Calculated properties

With r2SCAN, we obtain for MnP-type NiSi (Pnma, no. 62) a unit cell volume of 95.20 Å³, a number of formula units Z of 4 and a volume per atom of 11.90 Å³.
With r2SCAN, we obtain for monoclinic Sr$_2$AlGeBi (P2$_1$/m, no. 11) a volume of the unit cell (Z = 2) of 326.8 Å³.